Compound; Symmetry; System; Theory; Remark; Result
BaAg9Zn3; #12; -; DFT-r2SCAN; metallic, and in good metals electrons carry most of the heat; "bulk modulus divided by modulus of rigidity 3.55; longitudinal elastic wave velocity (vl) 3.45 km s⁻¹; shear wave velocity 1.56 km s⁻¹; average elastic wave velocity vm 1.76 km s⁻¹; Debye temperature (ΘD) 197 K; minimal lattice thermal conductivity (k_min) 0.52 W/(m·K)"
CuUF6; #2; -; r²SCAN+U shifted to the HSE06 gap; -; "refractive index in the long-wavelength limit 1.91; electronic contribution to the dielectric constant 3.65; n at 589 nm 4.13; long-wavelength birefringence 0.600; 589 nm birefringence 4.127; optical absorption edge at 1 μm⁻¹ (direct transitions only) 2.08 eV"
KLiMoO4·H2O; #61; -; DFT-r2SCAN; -; "shortest O–H bond length 0.98 Å; shortest Mo–O bond length 1.74 Å; shortest Li–O bond length 1.90 Å; shortest K–O bond length 2.78 Å"
ScRh4ZnAl2; #123; -; DFT-r2SCAN; -; "elastic shear modulus 98.2 GPa; Young's modulus E 252 GPa; Poisson's ratio (μ) 0.28; ρ 8.56 g/cm3; bulk modulus (K) 192 GPa; universal elastic anisotropy (AU) 0.00"
Au2Cu2SnSb; #160; -; PET-OMAD-S (machine-learned potential); -; cell volume per atom 19.6 Å³/atom
Ag3AsO4; #218; -; HSE06 + spin-orbit coupling; -; "density-of-states mass of conduction electrons 0.32 m0; effective density of states at the conduction band edge at 300 K 4.6e+18 cm^-3; hole effective mass 1.7 m0; hole density-of-states effective mass 3.7 m0; Nv at 300 K 1.8e+20 cm^-3"
CsKRbAu3As2; #166; 2/2 superlattice; OFR2; -; harmonic average of the effective mass of holes over crystal directions 0.588 m0
Tc2O2F3; #15; -; DFT-r2SCAN; -; "density-of-states mass of conduction electrons 3.8 m0; effective density of states at the conduction band edge at 300 K 1.9e+20 cm^-3; gap to the next-higher conduction band in the same spin channel 0.00 eV; hole effective mass 2.8 m0; hole density-of-states effective mass 7.9 m0; Nv at 300 K 5.6e+20 cm^-3"